{"formula": "Ag2 As2 Ba1", "sg": "No. 139", "xc": "r²SCAN", "unit-cell volume (Z = 2) [Å³]": 236.5}
{"formula": "ZrTaAg8", "sg": "Cmmm", "xc": "MACE-MPA-0 (machine-learned potential)", "unit-cell volume [Å³]": 366.8, "number of atoms in the cell": 20, "volume per atom [Å³]": 18.34}
{"formula": "Ni1 Ru1 Si2 Sr1", "sg": "No. 119", "xc": "GGA-PBEsol", "volume of the conventional unit cell (Z = 2) [Å³]": 168.3}
{"formula": "lithium zinc antimonide", "sg": "No. 129", "xc": "r²SCAN", "unit-cell volume [Å³]": 125.0, "number of atoms in the cell": 6, "volume per atom [Å³]": 20.83}
{"formula": "Mg3 S1 Se1 Te1", "sg": "No. 156", "xc": "SevenNet-0 (machine-learned potential)", "volume of the conventional unit cell [Å³]": 167.3, "number of atoms in the cell": 6}
{"formula": "rhombohedral lanthanum aluminate", "xc": "MACE-MPA-0 (machine-learned potential)", "cell volume V (hexagonal axes) [Å³]": 335.2, "number of atoms in the cell": 30}
{"formula": "Ge2S3Se", "sg": "P-3m1", "xc": "r2SCAN+D3(BJ)", "unit cell volume [Å³]": 246.6, "number of atoms in the cell": 12, "volume per atom [Å³]": 20.55}
{"formula": "As1 Ca2 Mg1 N1", "sg": "No. 123", "xc": "SevenNet-l3i5 (machine-learned potential)", "conventional cell volume [Å³]": 96.87, "number of formula units Z": 1, "volume per atom [Å³]": 19.37}
{"formula": "Pt2AgCu5", "sg": "Cmmm", "xc": "GGA-PBEsol", "unit-cell volume [Å³]": 207.8, "number of formula units Z": 2}
{"formula": "Al1 Be4 Ni1", "sg": "No. 216", "xc": "r²SCAN", "unit cell volume [Å³]": 216.0, "number of formula units Z": 4}
{"formula": "C1 Ge1 Ta2", "sg": "No. 194", "xc": "HSE", "conventional cell volume [Å³]": 112.6, "number of formula units Z": 2}
{"formula": "Cd2 Hg1 O3", "sg": "No. 12", "xc": "r²SCAN", "unit cell volume (12 atoms) [Å³]": 176.9}
{"formula": "FeV2O6", "sg": "C2/m", "xc": "HSE", "conventional cell volume [Å³]": 238.1, "number of formula units Z": 2}
{"formula": "tetratantalum hafnium pentacarbide", "sg": "No. 139", "xc": "r²SCAN", "cell volume [Å³]": 227.4, "number of formula units Z": 2}
{"formula": "Ac1 Br1 S1", "sg": "No. 166", "xc": "r²SCAN", "unit-cell volume (hexagonal axes) [Å³]": 581.2, "number of formula units Z": 6}
{"formula": "Al3 Ga2 In1 P6", "sg": "No. 6", "xc": "r²SCAN", "unit cell volume (Z = 1) [Å³]": 255.0}
{"formula": "Ag1 Cd3 Y4", "sg": "No. 123", "xc": "PET-MAD-S 1.6 (machine-learned potential)", "cell volume [Å³]": 204.1, "number of atoms in the cell": 8}
{"formula": "Fe1 O6 Sb1 Sn1", "sg": "No. 163", "xc": "HSE", "cell volume V [Å³]": 203.0, "number of atoms in the cell": 18, "volume per atom [Å³]": 11.28}
{"formula": "barium zirconium selenide", "sg": "No. 36", "xc": "r2SCAN+rVV10", "cell volume V (20 atoms) [Å³]": 565.4}
{"formula": "scandium chloride", "sg": "No. 176", "xc": "SevenNet-l3i5 (machine-learned potential)", "remark": "doubtful: it relaxed to a cell whose proportions differ from the given one's by over 8%", "volume of the unit cell [Å³]": 283.6, "number of atoms in the cell": 8, "volume per atom [Å³]": 35.45}
{"formula": "Cd1 Hg1 Se1 Te1", "sg": "No. 160", "xc": "Stillinger-Weber (force field)", "volume of the conventional unit cell (hexagonal axes) [Å³]": 370.7, "number of formula units Z": 3, "volume per atom [Å³]": 30.89}
{"formula": "Al5 As1 P1 Sb3", "sg": "No. 44", "xc": "GGA-PBEsol", "volume of the unit cell [Å³]": 518.4, "number of formula units Z": 2, "volume per atom [Å³]": 25.92}
{"formula": "Fe5 Ge1", "sg": "No. 164", "xc": "PET-OMat-S (machine-learned potential)", "conventional cell volume (Z = 1) [Å³]": 70.14}
{"formula": "KNaLi2Se2", "sg": "P4mm", "xc": "PBE+D3(BJ)", "cell volume V [Å³]": 128.5, "number of formula units Z": 1, "volume per atom [Å³]": 21.42}